According to r2SCAN, Ba₄Pt₃Cu (Pmm2) has a reflectance at 450 nm of 41 %, a reflectance at 550 nm of 42 %, a reflectance at 633 nm of 39 % and a reflectance at 650 nm of 38 %.

At the HSE06 level, V₄Mo (R3̄m) (under an applied pressure of 16 GPa) shows an atomic volume of 12.6 A^3/atom.

According to r2SCAN, Sc₄Pd₅Cu (P4/mmm) has an EFG tensor eigenvalue V_zz for Cu of 4.08 ×10²¹ V/m², a Cu-site field-gradient asymmetry parameter of 0.00, an unsigned quadrupole coupling constant (QCC) of Cu of 21.7 MHz and a highest pure quadrupole resonance frequency of copper of 10.9 MHz.

At the r2SCAN+rVV10 level, C₁₄H₁₄CdN₄O₄ (Iba2) shows an EFG tensor eigenvalue V_zz for Cd of -8.34 ×10²¹ V/m² and a Cd-site field-gradient asymmetry parameter of 0.73.

At the r2SCAN shifted to the HSE06 gap level, PrY₃S₆ (P2₁/m) shows a refractive index extrapolated to infinite wavelength of 2.48, a high-frequency relative permittivity of 6.13, a n at 589 nm of 2.64, a long-wavelength Δn of 0.023, a 589 nm birefringence of 0.034 and an energy at which direct absorption first reaches 1 per micrometre of 2.52 eV.

At the optB86b-vdW level, Ga₃AlN₃P (P3m1) shows a DOS near E_F (about ±0.2 eV) of 0.060 states/eV per atom.

At the HSE06 level, Rb2TlNbS4 (I-4) shows a calculated E_g of 2.26 eV.

At the r2SCAN level, Hf₄AlSi₄ (C2/m) shows a G of 92.8 GPa, a Young's modulus of 232 GPa, a Poisson coefficient of 0.25, a crystal density of 9.40 g/cm3, an inverse volume compressibility of 153 GPa and an A^U of 0.55.